First-principles data

rhombohedral aluminium carbide, C_{Al} defect, Wyck. 6c, x/a = 0, y/b = 0, z/c = 0.13 by r2SCAN with HSE06 band edges => zero-phonon line energy E_ZPL for capture of a hole by the defect with charge 0 1.93 eV, Franck-Condon shift dFC for capture of a hole by a center of charge 0 0.25 eV, ⟨ħω⟩ (h⁺ capture, initial q = 0) 79 meV, lower-bound Huang-Rhys factor for capture of a hole by the defect with charge 0 3.2, classical barrier height Eb for nonradiative h⁺ capture at q = 0 2.81 eV, PL band maximum ħω_max for radiative capture of a VBM hole in charge state 0 1.68 eV
BaAuBi in P63/mmc by r2SCAN+rVV10 => ρλ along the worst axis 818 ×10⁻¹⁶ Ω m²
crystalline PdTc on amorphous Al2O3 with 2 O/nm² between them by r2SCAN with HSE06 band edges (remark: a learned potential made the glass; doubtful) => Schottky barrier to the valence band 3.36 eV
K₄CaPu₃O₁₂ in Im3̄m by r2SCAN+U => depth of the other spin channel's band edge below the valence band maximum 0.89 eV, energy of the other spin channel's band edge above the conduction band minimum 1.02 eV
Ba3PdPt2Mn3Ga3 in Cm by r2SCAN => cell volume per atom 24.9 Å^3/atom
Ga2SiSe in I-42d, N on Si's site, in the growth that favours it most by r2SCAN with HSE06 band edges => formation energy in the +1 charge state with the Fermi level at the valence band maximum 1.86 eV, formation energy in the 0 charge state with the Fermi level at the valence band maximum 3.29 eV, formation energy in the -1 charge state with the Fermi level at the valence band maximum 4.32 eV
HfZrW2C4 in C2/m, neutral C vacancy (next to 1 Hf, 3 W and 2 Zr), 32-atom cell by r2SCAN+SOC => D(E) averaged from about 0.4 eV below to about 0.4 eV above EF 0.299 states/eV per atom
takedaite (tricalcium diborate) by r2SCAN => vibrational frequency with the highest IR intensity 1234 1/cm, absolute infrared intensity of the most intense band 3225 km/mol, sum of IR intensities 7956 km/mol, largest ωLO among the polar modes 1370 1/cm
CsMgAt3 in P63/mmc by r2SCAN+rVV10 => magnitude of the Mg quadrupole coupling constant 0.343 MHz, maximum magnesium nuclear quadrupole resonance (NQR) frequency 0.103 MHz, electric field gradient Vzz at At -36.0 ×10²¹ V/m², asymmetry parameter η of the At EFG tensor 0.61
In₂AlAsSe₃ in Cm by HSE06 + spin-orbit coupling => σ/τ (undoped, best-conducting axis, 900 K) 0.0022 ×10¹⁸ per Ω m s, second-highest principal conductivity over scattering time at 900 K without doping 0.0016 ×10¹⁸ per Ω m s, undoped σ/τ along the least conducting axis at 900 K 0.00097 ×10¹⁸ per Ω m s
IrSiS in P2₁/c, V_{Si} defect, at the chemical potential limit most favorable to the defect by r2SCAN with HSE06 band edges (remark: further charges may be stable) => formation energy in the -1 charge state with the Fermi level at the valence band maximum 4.25 eV, formation energy in the -2 charge state with the Fermi level at the valence band maximum 5.49 eV, formation energy in the -3 charge state with the Fermi level at the valence band maximum 7.35 eV
LuTl3 in Pm-3m by r2SCAN => Lu 5d orbital occupancy per atom 2.1, Lu 5d-band center vs. EF (occupied states) -2.45 eV, Lu 4f orbital occupancy per atom 14, Lu 4f-band center vs. EF (occupied states) -5.87 eV, Tl 6s orbital occupancy per atom 1.3, Tl 6s-band center vs. EF (occupied states) -6.29 eV
MoP in P-6m2, dilute Y solute by r2SCAN (remark: it replaces Mo) => solution energy at the solubility limit 2.82 eV, volume change 12.7 Å³ per solute atom
Li2Ba2SbAs in P-6m2, C on As's site by r2SCAN+rVV10 with HSE06 band edges => photoluminescence linewidth at room temperature for recombination of a valence-band hole with the defect in charge state -1 0.33 eV
bilayer with MoSTe on top of WSi₂N₄ by r2SCAN+rVV10 => adhesion energy 19.31 meV/Å², interlayer spacing 3.646 Å, interface dipole (ID) 0.131 eV
K₂TlBi₂F₁₀ in Pmmm, start: HSE06 by GW (G0W0@HSE06) => calculated band-gap energy 4.69 eV